r2SCAN meta-GGA predicts that Pt2AuS4 [P2/m] (remark: without LO-TO splitting) has a maximum zone-center phonon frequency (no LO-TO splitting) of 388 1/cm.